Simulation summary

Cs3CrS3 in Cmce / r2SCAN+rVV10 / other spins edge below the valence band top: 1.31 eV / other spins edge above the conduction band bottom: 0.79 eV
Cs3La2CeTe6 in C2/m / r2SCAN+rVV10 / other spins edge below the valence band top: 0.79 eV / other spins edge above the conduction band bottom: 0.07 eV
C10H24CoN2O16S2 in P-1 / r2SCAN+U+rVV10 / other spins edge below the valence band top: 0.13 eV / other spins edge above the conduction band bottom: 0.00 eV
Ba2Cu2NiF12 in P-1 / r2SCAN+U / other spins edge below the valence band top: 0.28 eV / other spins edge above the conduction band bottom: 4.33 eV
Ba2CoB6O12 in R-3 / r2SCAN+U / other spins edge below the valence band top: 0.36 eV / other spins edge above the conduction band bottom: 0.99 eV
BaGd2Se4 in Pnma / r2SCAN+rVV10 / other spins edge below the valence band top: 0.03 eV / other spins edge above the conduction band bottom: 0.09 eV
Cs2NaFe(CN)6 (dicesium sodium ferricyanide) in P2_1/c / r2SCAN meta-GGA / other spins edge below the valence band top: 0.60 eV / other spins edge above the conduction band bottom: 3.21 eV
SrCr3O(PO4)3 in P21/m / r2SCAN+U / other spins edge below the valence band top: 0.54 eV / other spins edge above the conduction band bottom: 0.00 eV
RbSrUBr6 in P-31c / r2SCAN+U / other spins edge below the valence band top: 2.54 eV / other spins edge above the conduction band bottom: 0.36 eV